{"compound": "C5H4O2", "space_group": "#33", "method": "r²SCAN+SOC", "magnitude of the valence-band spin splitting [meV]": 0.00, "conduction-band spin splitting [meV]": 0.00}